First-principles data

TM run on Sc₂NbB₆ (P6/mmm, #191) finished: density of states N(E) averaged over approximately EF ± 0.2 eV = 0.174 states/eV per atom
HSE run on Nb₄ZnAlN₂ (P6̄m2, #187) finished: density of states N(E) averaged over approximately EF ± 0.2 eV = 0.328 states/eV per atom
HISS run on Mn₂Fe₃Pt₂Pd (Pmm2, #25) (remark: not the ground state) finished: density of states N(E) averaged over approximately EF ± 0.2 eV = 0.267 states/eV per atom, spin polarisation near the Fermi level = -20.83 %, largest local magnetic moment (spin contribution) = 4.409 μ_B
r2SCAN+rVV10 run on PtPd₂Te₃Se₃ (R3, #146) finished: density of states N(E) averaged over approximately EF ± 0.2 eV = 0.406 states/eV per atom
HSE run on WRuCu₂ (Cmcm, #63) finished: density of states N(E) averaged over approximately EF ± 0.2 eV = 0.458 states/eV per atom
r²SCAN run on Cu3Au-type PdCu₃, under 4.5 GPa finished: density of states N(E) averaged over approximately EF ± 0.2 eV = 0.358 states/eV per atom, average electron speed at the Fermi level = 7.407 10⁵ m/s
OFR2 run on IrPt3 (Pmmm) finished: density of states N(E) averaged over approximately EF ± 0.2 eV = 1.577 states/eV per atom, average electron speed at the Fermi level = 3.159 10⁵ m/s
r²SCAN run on Zn4RhNi (I4/mmm) finished: density of states N(E) averaged over approximately EF ± 0.2 eV = 0.353 states/eV per atom, isotropically averaged Drude plasma energy = 6.100 eV, free-carrier plasma energy in the ab plane = 6.675 eV, free-carrier plasma energy in the c direction = 4.744 eV, orientation-averaged ρλ product = 10.93 10⁻¹⁶ Ω m², ρλ figure of merit for basal-plane transport = 9.257 10⁻¹⁶ Ω m²
HSE run on V₂Pt₃Zn (P4/mmm, #123), +1.5% axial strain in the [001] direction finished: density of states N(E) averaged over approximately EF ± 0.2 eV = 0.401 states/eV per atom, strain energy Es = 2.772 meV atom⁻¹, applied uniaxial stress (σ > 0 for tension) = 3.797 GPa
GGA-PBEsol run on V₂Co₃ (I4/mmm, #139) finished: density of states N(E) averaged over approximately EF ± 0.2 eV = 0.977 states/eV per atom, spin polarisation near the Fermi level = -16.76 %, modulus of rigidity (Hill average) = 87.94 GPa, aggregate Young's modulus Y (VRH) = 234.9 GPa, C11 = 418.0 GPa, C12 = 103.9 GPa
WC run on Mg3Cd (Pm-3m) finished: density of states N(E) averaged over approximately EF ± 0.2 eV = 0.414 states/eV per atom
HSE run on MgLa2Ag (Fm-3m) finished: density of states N(E) averaged over approximately EF ± 0.2 eV = 0.988 states/eV per atom, average electron speed at the Fermi level = 3.443 10⁵ m/s, modulus of rigidity (Hill average) = 15.64 GPa, aggregate Young's modulus Y (VRH) = 41.53 GPa, C11 = 48.34 GPa, C12 = 36.12 GPa
BEEF-vdW run on MoPt (P4/mmm), (101) surface, 9.0 Å film finished: density of states N(E) averaged over approximately EF ± 0.2 eV = 1.054 states/eV per atom
optPBE-vdW run on RuPt₆Ag₃ (P3m1, #156) finished: density of states N(E) averaged over approximately EF ± 0.2 eV = 1.022 states/eV per atom
r2SCAN+SOC run on HfAuIn (I4/mmm), (110) surface, 4.8 Å film finished: density of states N(E) averaged over approximately EF ± 0.2 eV = 0.796 states/eV per atom
TM run on CrIrNi (P2₁/m, #11), (010) facet, 6.2 Å thick film finished: density of states N(E) averaged over approximately EF ± 0.2 eV = 1.223 states/eV per atom
WC run on YRh₃B₂ (P6/mmm, #191) finished: density of states N(E) averaged over approximately EF ± 0.2 eV = 0.391 states/eV per atom
DFT-LDA run on TiRu₅Al₄ (P4/mmm, #123) finished: density of states N(E) averaged over approximately EF ± 0.2 eV = 0.770 states/eV per atom
r²SCAN run on cobalt diboride (CoB₂) (P6₃/mmc, #194), with the lattice vectors of RuB₂ finished: density of states N(E) averaged over approximately EF ± 0.2 eV = 0.651 states/eV per atom
r²SCAN run on ζ′-Au₅Sn, ε_biax = +3% in the (0001) plane, all other strains zero (remark: doubtful: the k-mesh, or the interpolation on it, may be too coarse) finished: density of states N(E) averaged over approximately EF ± 0.2 eV = 0.304 states/eV per atom, strain energy Es = 25.10 meV atom⁻¹
mBEEF run on ScLa₂Y (I4̄m2, #119) (remark: doubtful: the average over energy may be far from the value at the Fermi level itself, and can even change the other way) finished: density of states N(E) averaged over approximately EF ± 0.2 eV = 1.841 states/eV per atom
r²SCAN run on Co2PdNi (P-6m2) finished: density of states N(E) averaged over approximately EF ± 0.2 eV = 0.957 states/eV per atom, average electron speed at the Fermi level = 3.431 10⁵ m/s, spin polarisation near the Fermi level = -71.46 %, modulus of rigidity (Hill average) = 72.49 GPa, aggregate Young's modulus Y (VRH) = 195.1 GPa, C11 = 332.8 GPa
HISS run on Ti₆IrBi (Pm3̄, #200), under 1.5 GPa finished: density of states N(E) averaged over approximately EF ± 0.2 eV = 0.270 states/eV per atom
r²SCAN run on TiSi2-type titanium digermanide finished: density of states N(E) averaged over approximately EF ± 0.2 eV = 0.335 states/eV per atom